First-principles data

formula & space group & method & long-wavelength refractive index & high-frequency dielectric constant ε∞ & refractive index at 589 nm & birefringence Δn at long wavelengths & birefringence Δn at 589 nm & constringence \\
\hline
Ga4GeS7 & Pc, no. 7 & r2SCAN shifted to the HSE06 gap & 2.37 & 5.61 & 2.49 & 0.079 & 0.104 & 15 \\